{"compound": "cubic Ac1 Sb1", "space_group": "Fm-3m, no. 225", "method": "r2SCAN", "unit cell volume [Å³]": 315.2, "number of formula units Z": 4}
{"compound": "cubic Li1 Rh1 Sn1 Zr1", "space_group": "F-43m, no. 216", "method": "r2SCAN", "unit cell volume [Å³]": 267.4, "number of atoms in the cell": 16}
{"compound": "NbW3Se5Te3", "space_group": "Cm", "method": "PBE+D3(BJ)", "unit cell volume [Å³]": 520.1, "number of formula units Z": 2, "volume per atom [Å³]": 21.67}
{"compound": "layered α-lithium metaaluminate", "method": "r²SCAN+D4", "unit cell volume (hexagonal axes, Z = 3) [Å³]": 95.04}
{"compound": "triclinic O24 Po1 W7", "space_group": "P-1, no. 2", "method": "r²SCAN+U", "unit cell volume [Å³]": 841.0, "number of atoms in the cell": 64}
{"compound": "orthorhombic Au1 La1", "space_group": "Pnma, no. 62", "method": "PBE", "unit cell volume [Å³]": 223.5, "number of formula units Z": 4}
{"compound": "trigonal dimagnesium silicate (Mg2SiO4)", "space_group": "P-3m1, no. 164", "method": "r2SCAN", "unit cell volume (14 atoms) [Å³]": 145.9, "volume per atom [Å³]": 10.42}
{"compound": "rhombohedral Mo3 Nb1 Ta2", "space_group": "R-3m, no. 166", "method": "HISS", "unit cell volume (hexagonal axes, Z = 3) [Å³]": 307.6}
{"compound": "Sc4CoZnGa2", "space_group": "R-3m", "method": "SevenNet-0 (machine-learned potential)", "unit cell volume (hexagonal axes, Z = 3) [Å³]": 429.4}
{"compound": "RbPuRuO6", "space_group": "Imma", "method": "r2SCAN", "unit cell volume (36 atoms) [Å³]": 578.5}
{"compound": "Be2Si", "space_group": "Fm-3m", "method": "HSE06", "unit cell volume [Å³]": 146.7, "number of atoms in the cell": 12}
{"compound": "trigonal As2 C2 Hf1 Ti3", "space_group": "P3m1, no. 156", "method": "PBEsol", "unit cell volume (8 atoms) [Å³]": 108.4}
{"compound": "tetragonal gadolinium nickel borocarbide (GdNi2B2C)", "space_group": "I4/mmm, no. 139", "method": "PBEsol", "unit cell volume (Z = 2) [Å³]": 127.9}
{"compound": "Pa3Si", "space_group": "Pm-3m", "method": "PBE", "unit cell volume (4 atoms) [Å³]": 88.28}
{"compound": "Hf2CoCuGe2", "space_group": "Pmc21", "method": "r2SCAN", "unit cell volume (Z = 2) [Å³]": 185.3}
{"compound": "trigonal Ge1 I1 La1", "space_group": "P-3m1, no. 164", "method": "r²SCAN+rVV10", "unit cell volume [Å³]": 194.4, "number of atoms in the cell": 6}